DFT results

## strontium fluorapatite (Sr₅P₃O₁₂F)
G₀W₀@r²SCAN (with r²SCAN's spin-orbit coupling added) results
calculated Eg^dir (G0W0+SOC): 8.56 eV
calculated offset of the smallest direct gap above the band gap in G0W0 with SOC: 0.02 eV

## beta-FeNaO₂
r²SCAN+U results
CBM effective mass: 16.00 m0

## CaZn₂P₂(0001) [P3̄m1]/CsPbF₃(100) [Pm3̄m] interface
r²SCAN+rVV10 with HSE06 band edges results
valence-band edge of CaZn₂P₂ above that of CsPbF₃: 1.80 eV
conduction-band edge of CaZn₂P₂ above that of CsPbF₃: 0.535 eV

## Rh4Si3P [Pm]
r2SCAN results
reflectivity at 450 nm: 48 %
reflectivity at 550 nm: 47 %
reflectivity at 633 nm: 45 %
reflectivity at 650 nm: 45 %

## trigonal Fe₃TiSi₂ [No. 164]
r2SCAN results
B0: 258 GPa

## eta-Ni₃Ti [No. 194], CB electrons
HSE06 + spin-orbit coupling results
S (300 K, doping 1e+18 cm⁻³): 11 μV K⁻¹
S (300 K, doping 1e+19 cm⁻³): 11 μV K⁻¹
S (300 K, doping 1e+20 cm⁻³): 11 μV K⁻¹
S (300 K, doping 1e+21 cm⁻³): 6 μV K⁻¹

## trigonal Pd₂MnO₆ [No. 162]
r²SCAN+rVV10 results
vibrational contribution to the free energy at 50 K: 79 meV atom⁻¹
vibrational contribution to the free energy at 100 K: 78 meV atom⁻¹
vibrational contribution to the free energy at 200 K: 72 meV atom⁻¹
vibrational contribution to the free energy at 298 K: 61 meV atom⁻¹
vibrational contribution to the free energy at 600 K: -9 meV atom⁻¹
vibrational contribution to the free energy at 1000 K: -155 meV atom⁻¹

## triclinic C₁₀H₁₀Cl₁₀Cu₃N₂ [No. 2]
r²SCAN+rVV10 results
width of the fully spin-polarized energy window below the VBM: 0.02 eV
opposite-spin conduction band edge above the CBM: 0.21 eV

## orthorhombic SnCdTlKS₄ [No. 23]
HSE06 results
calculated band gap: 3.42 eV

## Nb3Te [Pm-3n]
Eliashberg theory (on r²SCAN's linear response, with PBEsol's spin-orbit correction) results
electronic heat capacity coefficient calculated with r2SCAN, after any correction for spin-orbit interaction: 7.82 mJ/(mol K²)
r2SCAN superconducting critical temperature from the anisotropic Eliashberg equations with any spin–orbit coupling (SOC) correction applied: 3.9 K
λe-ph: 0.626
isotropic Eliashberg Tc (r2SCAN, SOC-corrected where applicable): 3.8 K
relative spread of the superconducting gap over the Fermi surface (r2SCAN, with any SOC correction): 31 %
defect-free London length λL calculated with r2SCAN, including the spin-orbit correction if any: 56 nm

## Ni2CuTe4S2 [Cm]
r²SCAN+D3(BJ) results
formation enthalpy: -0.18 eV/atom

## Mg2Mn3ScS8 [C2/m]
r2SCAN results
plasma frequency: 1.05 eV
rms Fermi velocity ⟨v_F²⟩^(1/2): 1.97 ×10⁵ m/s
ρ·λ: 99.4 ×10⁻¹⁶ Ω m²
minimum plasma frequency: 0.84 eV
maximum plasma frequency: 1.21 eV
resistivity–mean free path product along the best axis: 68.9 ×10⁻¹⁶ Ω m²

## Pt(110)/single-layer GeSe contact
r²SCAN+rVV10 results
remark: the sheet didn't stay whole
rigid work of separation: 3.294 J/m2
work function Φ of the contact: 5.410 eV
E_vac(with sheet) − E_vac(without sheet): -1.119 eV

## Rb2Li2ThTe4 [C2/m]
r²SCAN+rVV10 results
energy above the convex hull: 0.0 meV atom⁻¹
E_coh: 3.75 eV/atom
mass per unit volume: 5.00 g/cc
formation energy E_f calculated with spin–orbit coupling (SOC): -1.382 eV/atom

## orthorhombic ordered AgSn₀.₅Si₀.₅Te₂ [No. 42]
HSE06 + spin-orbit coupling results
undoped conductivity σ along lattice vector a divided by scattering time τ at 600 K: 0.0076 ×10¹⁸ per Ω m s
undoped conductivity σ along lattice vector a divided by scattering time τ at 900 K: 0.14 ×10¹⁸ per Ω m s
undoped electrical conductivity over relaxation time along the b axis at 600 K: 0.0057 ×10¹⁸ per Ω m s
undoped electrical conductivity over relaxation time along the b axis at 900 K: 0.10 ×10¹⁸ per Ω m s
undoped conductivity σ along lattice vector c divided by scattering time τ at 600 K: 0.0041 ×10¹⁸ per Ω m s
undoped conductivity σ along lattice vector c divided by scattering time τ at 900 K: 0.070 ×10¹⁸ per Ω m s

## rhombohedral ordered CdTe₀.₅Se₀.₅ [No. 160]
r²SCAN+rVV10 and r²SCAN results
remark: signs depend on the cell's orientation
piezoelectric coefficient e15: -0.08 C/m²
piezoelectric coefficient e22: -0.11 C/m²
piezoelectric coefficient e31: -0.05 C/m²
piezoelectric coefficient e33: 0.20 C/m²

## cubic ULuSr₂O₆ [No. 225]
HSE06 results
largest sphere-integrated U moment magnitude: 0.85 μB

## AgCuIn [I4mm], -1.5% biaxial strain in the (100) plane
PBEsol results
volume: 16.4 Å³ per atom

## orthorhombic ZnNbHf [No. 38]
r2SCAN results
N(EF) including spin-orbit coupling: 0.86 per eV per atom
SOC-corrected cohesive energy: 4.70 eV/atom

## tetragonal GaCoCu₂ [No. 123]
r2SCAN results
DOS at EF: 0.23 per eV per atom

## tetragonal PtTiSr [No. 129]
r2SCAN results
total magnetic moment per atom: 0.00 μB/atom

## monoclinic Au₄Ba₇O [No. 12]
r2SCAN results
nearest-neighbour Ba–O distance: 2.44 angstrom
nearest-neighbour Ba–Au distance: 3.32 angstrom

## chalcopyrite CuGaTe2 [I-42d], interstitial H, in the growth that favours it most
r²SCAN+rVV10 with HSE06 band edges results
charge-state +1 formation energy (EF at the VB maximum): 1.54 eV
charge-state 0 formation energy (EF at the VB maximum): 2.28 eV
charge-state -1 formation energy (EF at the VB maximum): 2.62 eV
charge-state -2 formation energy (EF at the VB maximum): 4.43 eV

## orthorhombic AgCs₃Te [No. 62]
r²SCAN+rVV10 results
B0: 9 GPa

## monoclinic ThNa₂Rb₂O₄ [No. 12]
PBEsol results
εs: 9.9

## cubic Pb₆SiO₈ [No. 216]
PBEsol results
B0: 36 GPa

## CO2 [P42/mnm], at 1.5 GPa
r2SCAN results
CBM effective mass: 0.69 m0

## cubic LuNaRb₂Cl₆ [No. 225]
r²SCAN+rVV10 results
volume: 28.4 Å³ per atom

## BaMg(SO4)2 [R-3], electrons
r²SCAN + spin-orbit coupling results
maximum power factor divided by relaxation time at room temperature with a Seebeck coefficient magnitude of at least 100 μV/K: 2.9 ×10¹⁰ W/(m K² s)
maximum power factor divided by relaxation time at 600 K with a Seebeck coefficient magnitude of at least 100 μV/K: 10 ×10¹⁰ W/(m K² s)

## tetragonal RhCaSi [No. 129]
r2SCAN results
shear modulus of elasticity: 52.6 GPa
tensile modulus: 129 GPa
Poisson coefficient: 0.22
mass per unit volume: 4.85 g/cc
bulk modulus (K): 69.9 GPa
universal anisotropy: 1.1

## orthorhombic Ga₂SrGe₂ [No. 62]
r2SCAN results
bare intraband plasma frequency ħω_p: 2.01 eV
minimum unscreened plasma energy over polarizations: 1.35 eV
lowest plasmon excitation energy: 13.51 eV
solar absorptance αs (opaque): 50 %
visible light transmission (VLT) through a 10 nm film: 13 %
width of the hyperbolic region: 0.02 eV

## tetragonal FeRbF₄ [No. 127]
r²SCAN+U results
remark: has imaginary modes; without LO-TO splitting
maximum zone-center phonon frequency (no LO-TO splitting): 600 1/cm